{"formula": "Al3CuP2Se2", "sg": "P-4m2", "case": "point defect Mg_Cu", "xc": "r²SCAN with HSE06 band edges", "donor level (+/0) above E_v [eV]": 1.83, "donor level (+/0) below E_c [eV]": 0.08}
{"formula": "lutetium monosilicide", "sg": "Cmcm", "xc": "r²SCAN+D3", "formation enthalpy [eV/atom]": -0.89}
{"formula": "Ti-Ni-Pt-In compound TiNiPtIn", "sg": "F-43m", "xc": "r²SCAN", "unscreened Drude plasma energy [eV]": 3.93, "lowest plasmon energy [eV]": 13.60, "percentage of solar radiation absorbed by an opaque slab [%]": 47, "luminous transmittance of a 10 nm thick film [%]": 24, "average interband ε₂ between 800 and 2500 nm": 29}
{"formula": "lanthanum iron palladium silicide (LaFePdSi2)", "sg": "I-4m2", "xc": "r²SCAN", "number of 4d electrons per palladium atom in filled states": 9.2, "occupied Pd 4d band centre relative to E_F [eV]": -3.91, "number of 3p electrons per silicon atom in filled states": 3.0, "occupied Si 3p band centre relative to E_F [eV]": -3.18}